{"formula": "MgZn4S5", "sg": "R-3m", "xc": "DFT (PBEsol)", "lowest ω_opt(Γ) (< 0 if imaginary) [cm-1]": -109.1}
{"formula": "In1 Ir1 Zn1 Zr1", "sg": "F-43m", "case": "+1% uniaxial strain along [110]", "xc": "DFT (PBEsol)", "lowest ω_opt(Γ) (< 0 if imaginary) [cm-1]": 98.79}